Q: What does SevenNet-l3i5 (machine-learned potential) give for BaPtCuZn (R3m)?
A: The lowest zone-centre optic mode frequency (negative when imaginary) is 42.50 cm-1.